Computed values

monoclinic Sr4Mn2O7 (space group P21/c, monoclinic)
functional: r2SCAN+U
band gap pressure coefficient: 13.2 meV/GPa
calculated slope of E_g versus the natural logarithm of volume: -1.39 eV
calculated rate of change of the minimum vertical gap with the natural logarithm of volume: -1.32 eV
fractional change in magnetic moment per fractional change in volume: 0.21
bulk modulus (K): 105 GPa

tetragonal Co2B(101) grown on TiSi2(111) (Fddd)
functional: r2SCAN+rVV10
ideal work of separation (W_sep): 4.33 J/m^2
d_min (film–substrate): 2.07 Å
work function difference (Co2B minus TiSi2): 0.0868 eV

rhombohedral Rb2GeTe3O12 (space group R-3m, rhombohedral)
functional: r2SCAN+SOC
SOC-induced valence-band spin splitting: 0.00 meV
linear-in-k valence-band spin-splitting parameter: 0.00 eV Å
spin-splitting energy ΔE (CB): 0.00 meV
conduction band spin splitting parameter α_c: 0.00 eV Å

YPt2Cu (space group P4/mmm), Ag substituting for Pt, 1 in 16
functional: DFT (PBEsol)
remark: doubtful
substitution energy E_sub: 1.67 eV

orthorhombic ordered Zr1.5Ti0.5Bi (space group Immm, orthorhombic)
functional: r2SCAN meta-GGA
(ρλ)_max (worst transport axis): 37.4 ×10⁻¹⁶ Ω m²

monoclinic Cu3Te4 (space group C2/m, monoclinic)
functional: r2SCAN meta-GGA
first-neighbor distance r(Cu–Cu): 2.53 Å
Cu–Te nearest-neighbor distance: 2.56 Å

monoclinic AuSn3As (space group C2/m, monoclinic)
functional: r2SCAN+rVV10
mean atoms-in-molecules (AIM) basin volume for Au: 26.6 Å³
mean atoms-in-molecules (AIM) basin volume for Sn: 26.1 Å³
mean atoms-in-molecules (AIM) basin volume for As: 33.5 Å³

monoclinic Ca2LuRuO6 (space group C2/m, monoclinic)
functional: r2SCAN meta-GGA
mean atomic volume: 12.7 Å³/atom

orthorhombic SrMn3(PO4)3 (space group Imma, orthorhombic)
functional: HSE06 hybrid DFT
calculated min. direct gap: 1.68 eV

triclinic C6H6CdN10O2S (space group P-1, triclinic)
functional: r2SCAN+rVV10
bulk modulus B_0: 16 GPa

tetragonal BeZnSn2As4 (space group I-4, tetragonal)
functional: r2SCAN meta-GGA
band center ε_4s − E_VBM of occupied As states: -11.00 eV
As 4p PDOS per atom integrated over occupied states: 3.8
band center ε_4p − E_VBM of occupied As states: -2.93 eV

monoclinic Co2VSe4 (space group C2/m, monoclinic)
functional: r2SCAN+SOC
Co orbital moment for magnetization along the b axis: 0.027 μB
V orbital moment for magnetization along the b axis: -0.019 μB

rhombohedral RbRa2Ni2F9 (space group R3m, rhombohedral), calculated at 300 K
functional: r2SCAN+U
lattice thermal conductivity along the a axis within a single 100 nm grain: 1.2 W/m·K
phonon thermal conductivity in the b direction inside one 100 nm grain: 1.2 W/m·K
lattice thermal conductivity along the c axis within a single 100 nm grain: 0.90 W/m·K

orthorhombic Rh2GeSb (space group Pmn21, orthorhombic)
functional: r2SCAN meta-GGA
elastic stiffness constant C44: 90.7 GPa
elastic stiffness constant C55: 78.9 GPa
elastic stiffness constant C66: 94.9 GPa

monoclinic Sr5MnN5 (space group C2/m, monoclinic)
functional: r2SCAN meta-GGA
elastic stiffness constant C46: -2.4 GPa

tetragonal NbSiAs (space group P4/nmm, tetragonal)
functional: r2SCAN meta-GGA
remark: metallic, and in good metals electrons carry most of the heat
carrier thermal conductivity at 300 K according to the Wiedemann–Franz law: 18 W/m·K
bulk-to-shear modulus ratio: 1.55
speed of sound (longitudinal): 6.67 km s⁻¹
sound velocity v_T (shear mode): 3.93 km s⁻¹
Debye-averaged speed of sound: 4.35 km s⁻¹
θ_D: 512 K
minimum lattice thermal conductivity: 1.3 W/m·K